DFT results

crystal & symmetry & case & method & remark & net magnetization [μB/atom] & measured \\
\hline
MnPd₅Pt₆ & Immm & - & DFT-r2SCAN & - & 0.00 & - \\
Zn₂CrO₄ & Imma & - & r2SCAN+U & - & 0.29 & - \\
Sc4HfTaCo6 & I4/mmm & - & HSE12s & - & 0.33 & - \\
YMnFeGe₂ & I4̄m2 & (100) face, 7.8 Å thick film & DFT-PBEsol & - & 0.66 & - \\
MnVO₄·H₂O & C2/c & - & r2SCAN+U & - & 0.00 & - \\
K₄AgMg₃F₁₂ & Im3̄m & - & DFT-r2SCAN & - & 0.05 & - \\
C15 ZrZn2 & Fd-3m & - & r2SCAN+D4 & - & 0.37 & saturation moment per atom 0.04 μB (ground state) \\
FeSi₅(P₂O₇)₆ & P1̄ & - & DFT-r2SCAN & the magnetic order is undecided & 0.07 & - \\